monoclinic SrCaTa₂N₂O₄ (space group Pm, #6) was studied in r²SCAN (remark: doubtful), where its orientationally averaged effective hole mass (harmonic average) equals 0.796 m_0.
Within r2SCAN with HSE06 band edges, interstitial H in AlF3 (space group Cmcm) (in the growth that favours it most) is found to have a formation energy at the VBM for charge state +1 of -3.05 eV, a formation energy at the VBM for charge state 0 of 3.75 eV and a formation energy at the VBM for charge state -1 of 11.31 eV.
Y2OI3 (space group C2/m) was studied in r2SCAN+rVV10, where its G equals 11.0 GPa, its modulus of elasticity equals 27.7 GPa, its lateral contraction ratio ν equals 0.25, its density equals 4.90 g cm⁻³, its modulus of hydrostatic compression equals 16.2 GPa and its universal elastic anisotropy (AU) equals 2.1.
Within r²SCAN, monoclinic NaMg(SO₄)F·2H₂O (space group P2₁/m, #11) is found to have a magnitude of CQ(Mg) of 4.72 MHz, a highest NQR transition frequency for Mg of 1.31 MHz, an electric field gradient Vzz at S of -1.94 ×10²¹ V/m², a (Vxx − Vyy)/Vzz at the S site of 0.43, a magnitude of CQ(S) of 3.26 MHz and a highest NQR transition frequency for S of 1.68 MHz.
trigonal InGa₃Te₂S₂ (space group P3m1, #156) ([1-100]–[11-20] shear strain: +2.25%) was studied in rVV10, where its wavenumber of the lowest-lying optical phonon at the Brillouin zone centre (negative if imaginary) equals 19.20 cm^-1.
chalcopyrite-type LiPN₂ was studied in PBEsol, with the gap widened to HSE06's, where its high-frequency dielectric constant with the band gap corrected to the HSE06 value equals 3.8 and its total (electronic + ionic) dielectric constant with the gap shifted to that of HSE06 equals 8.8.
Within PBEsol, Al5P2SbAs2 (space group C2) is found to have a mean electronic dielectric constant ε∞ of 9.713 and a directionally averaged long-wavelength refractive index of 3.117.
monoclinic Tl₂CeSb₂S₆ (space group C2/m, #12) was studied in r2SCAN+rVV10, where its modulus of hydrostatic compression equals 35.4 GPa.
Within HSE06 + spin-orbit coupling, CB electrons in orthorhombic CaPdP₂O₇ (space group Imma, #74) is found to have a Seebeck coefficient at 300 K and a carrier concentration of 1e+18 cm⁻³ of -688 μV K⁻¹, a Seebeck coefficient at 300 K and a carrier concentration of 1e+19 cm⁻³ of -489 μV K⁻¹, a Seebeck coefficient at 300 K and a carrier concentration of 1e+20 cm⁻³ of -291 μV K⁻¹ and a Seebeck coefficient at 300 K and a carrier concentration of 1e+21 cm⁻³ of -102 μV K⁻¹.
Within r²SCAN, a (510)-oriented monoclinic Sc₅O₂ surface (space group C2/c, #15) (terminated by O over 5 Sc) is found to have a surface energy γ of 1.17 J/m2.
Rb2NaMnF6 (space group I4/mmm) was studied in r2SCAN+U, where its energy separation to the next valence band of the same spin equals 1.73 eV and its depth of the opposite-spin valence-band top below the VBM equals 2.10 eV.
Within r²SCAN, YPdPt4 (space group P-6m2) is found to have an absorptive part of the interband relative permittivity at 3 eV of 12 and an absorptive part of the interband relative permittivity at 5 eV of 6.4.
Within r2SCAN+rVV10, cubic BaSrAuAs (space group F-43m, #216) is found to have a V/N of 29.1 Å3/atom.
Within r²SCAN, Gd2ZrO5 (space group Cmcm) is found to have a maximum phonon wavenumber of 741 cm^-1, a frequency of the uppermost LO branch as q → 0 of 741 cm^-1, an average phonon frequency of 314 cm^-1, a θD (from mean phonon frequency) of 603 K, a largest phonon DOS gap of 0 cm^-1 and a zero-point energy (ZPE) of 58.5 meV per atom.
PtS (space group P42/mmc) (-1.6% biaxial strain in the (110) plane) was studied in GFN1-xTB (tight binding) (remark: doubtful: it relaxed to a cell whose proportions differ from the given one's by over 8%), where its wavenumber of the lowest-lying optical phonon at the Brillouin zone centre (negative if imaginary) equals 76.00 cm^-1.
tetragonal La₂Cu₃AlGe₄ (space group P-4m2, #115) was studied in r²SCAN, where its plasma frequency ωp equals 2.99 eV, its rms Fermi velocity ⟨v_F²⟩^(1/2) equals 6.14 ×10⁵ m/s, its interconnect figure of merit ρλ equals 40.3 ×10⁻¹⁶ Ω m², its minimum plasma frequency equals 1.46 eV, its largest principal value of ωp equals 3.51 eV and its figure of merit ρλ along the optimal transport axis equals 30.9 ×10⁻¹⁶ Ω m².